## tetragonal GaW2 (space group I4/mcm)
DFT-HSE06 results
density of states N(E) averaged over approximately E_F ± 0.2 eV: 0.435 states/eV per atom

## orthorhombic GaNi4Ti (space group Cmmm)
HSEsol results
density of states N(E) averaged over approximately E_F ± 0.2 eV: 0.539 states/eV per atom

## monoclinic AgPt3Hf4 (space group Pm)
DFT-PBEsol results
density of states N(E) averaged over approximately E_F ± 0.2 eV: 0.552 states/eV per atom

## tetragonal MnMgGe (space group P4/nmm), (100) face, 5.7 Å film
DFT (LDA) results
density of states N(E) averaged over approximately E_F ± 0.2 eV: 0.686 states/eV per atom
spin polarization near the Fermi level: -4.70 %
largest on-site spin moment: 3.280 Bohr magnetons

## cubic GaZnScCa (space group F-43m), (110) face, 12.2 Å film
DFT-HSE06 results
density of states N(E) averaged over approximately E_F ± 0.2 eV: 0.398 states/eV per atom

## cubic FeMoV2 (space group F-43m)
DFT-PBEsol results
density of states N(E) averaged over approximately E_F ± 0.2 eV: 0.937 states/eV per atom
average Fermi velocity: 2.333 10⁵ m/s
spin polarization near the Fermi level: 15.55 %
Hill shear modulus: 97.25 GPa
VRH Young's modulus: 256.6 GPa
C11: 423.8 GPa

## tetragonal In2GeO (space group I-42d)
DFT (LDA) results
density of states N(E) averaged over approximately E_F ± 0.2 eV: 0.113 states/eV per atom

## hexagonal Li3Nb4 (space group P6/mmm)
DFT-r2SCAN results
density of states N(E) averaged over approximately E_F ± 0.2 eV: 1.001 states/eV per atom

## cubic AlCo3 (space group Fm-3m)
DFT-HSE06 results
density of states N(E) averaged over approximately E_F ± 0.2 eV: 0.445 states/eV per atom
spin polarization near the Fermi level: -46.12 %
largest on-site spin moment: 2.228 Bohr magnetons

## monoclinic InAg2Au6 (space group C2/m), (001) face, 8.2 Å film
DFT (LDA) results
density of states N(E) averaged over approximately E_F ± 0.2 eV: 0.324 states/eV per atom

## orthorhombic Sn4Pt (space group Ccce), +0.5% uniaxial strain along [100]
DFT-PBEsol results
density of states N(E) averaged over approximately E_F ± 0.2 eV: 0.314 states/eV per atom
strain energy E_s: 0.205 meV atom⁻¹
stress along the uniaxial loading direction (positive for tension): 0.587 GPa

## monoclinic Ni4Co2La3 (space group C2/m), (010) face, 4.0 Å film
DFT-PBEsol results
density of states N(E) averaged over approximately E_F ± 0.2 eV: 1.099 states/eV per atom
spin polarization near the Fermi level: -57.03 %
largest on-site spin moment: 1.197 Bohr magnetons